Computed values

r²SCAN gives CdCuZr [Cmcm] a conventional cell volume (12 atoms) of 220.2 Å³.
PBE+D3(BJ) gives rhombohedral Sb2Se3 [R-3m] a unit cell volume (hexagonal axes) of 394.1 Å³, a number of atoms in the cell of 15 and a volume per atom of 26.27 Å³.
r²SCAN predicts that Ga₃Fe₃Tc₂ [Immm] has a volume of the unit cell of 212.6 Å³ and a number of atoms in the cell of 16.
r²SCAN gives β-zirconium monosilicide a unit cell volume of 141.0 Å³ and a number of atoms in the cell of 8.
SevenNet-0 (machine-learned potential) predicts that TiPbLa₂O₆ [R3̄] has a cell volume (hexagonal axes) of 461.6 Å³, a number of atoms in the cell of 30 and a volume per atom of 15.39 Å³.
PET-OMat-S (machine-learned potential) predicts that Pd₂Ni₂Si₃Ge [Pm] has a volume of the conventional unit cell (8 atoms) of 112.4 Å³.
GGA-PBE gives NiLiH₂ [P4/mmm] a conventional cell volume of 25.80 Å³ and a number of atoms in the cell of 4.
LDA predicts that Sn₈AuCu [C222] has a unit-cell volume (Z = 2) of 468.8 Å³.
r²SCAN gives Al₂Zn₂La [P4/nmm] a volume of the unit cell of 198.9 Å³ and a number of formula units Z of 2.
r2SCAN+SOC gives AlGaMg [Imma] a unit cell volume of 218.1 Å³, a number of formula units Z of 4 and a volume per atom of 18.17 Å³.
r²SCAN gives Co6Be7Al3 [P4/mmm] a cell volume of 151.4 Å³, a number of formula units Z of 1 and a volume per atom of 9.460 Å³.
SG4 predicts that Cd₆S₅Se [C222] has a unit cell volume of 608.5 Å³ and a number of formula units Z of 2.
r2SCAN+D3(BJ)-ATM gives NbSe₂Cl₂ [P1̄] a volume of the conventional unit cell (10 atoms) of 240.2 Å³.
GGA-PBEsol gives Cs₂SiH₂F₄ [C2/m] a unit cell volume of 306.4 Å³ and a number of atoms in the cell of 18.
HSE06 gives GaTaO4 [Pnc2] a cell volume of 127.5 Å³ and a number of formula units Z of 2.
r²SCAN gives V3Al [Fm-3m] a unit cell volume of 219.1 Å³ and a number of formula units Z of 4.